compound  space group  method  result
TiNi7Sb2As2  #139  r2SCAN  total DOS at the Fermi energy calculated with SOC 0.39 per eV per atom
Sr2Pd4SnSb3  P-4m2  r2SCAN  total DOS at the Fermi energy calculated with SOC 0.48 per eV per atom
Hf2BSe  #166  r2SCAN  total DOS at the Fermi energy calculated with SOC 0.30 per eV per atom
IrZn2Si  #194  r2SCAN  total DOS at the Fermi energy calculated with SOC 0.17 per eV per atom; spin-orbit-corrected cohesive energy E_coh 3.93 eV/atom
BaPt4B4  #87  r2SCAN  total DOS at the Fermi energy calculated with SOC 0.20 per eV per atom
Nb3Rh2Pt  #123  r2SCAN  total DOS at the Fermi energy calculated with SOC 0.79 per eV per atom; spin-orbit-corrected cohesive energy E_coh 6.32 eV/atom
La4IrAu2  #12  r2SCAN  total DOS at the Fermi energy calculated with SOC 0.91 per eV per atom
YPt3As  #107  r2SCAN  total DOS at the Fermi energy calculated with SOC 0.39 per eV per atom
Ti5ZnSb3  P63/mcm  r2SCAN  total DOS at the Fermi energy calculated with SOC 0.46 per eV per atom
Ti2Te  #139  r2SCAN  total DOS at the Fermi energy calculated with SOC 0.65 per eV per atom
Ba2Pd2SbAs  #187  r²SCAN+rVV10  total DOS at the Fermi energy calculated with SOC 0.70 per eV per atom
Mo3PtB3  #63  r2SCAN  total DOS at the Fermi energy calculated with SOC 0.37 per eV per atom
Sr2FeHfO6  #12  r²SCAN+U  total DOS at the Fermi energy calculated with SOC 0.03 per eV per atom
AuInSn2  Cmcm  r2SCAN  total DOS at the Fermi energy calculated with SOC 0.41 per eV per atom
Ti6FeTe2  #189  r2SCAN  total DOS at the Fermi energy calculated with SOC 0.74 per eV per atom
Ca2Pt4Ga3Sb  #115  r2SCAN  total DOS at the Fermi energy calculated with SOC 0.48 per eV per atom